NaOsO₃ (R3, No. 146), 189Os Mössbauer parameters / r²SCAN / average Mössbauer isomer shift with respect to the iridium-189 source: -2.66 mm/s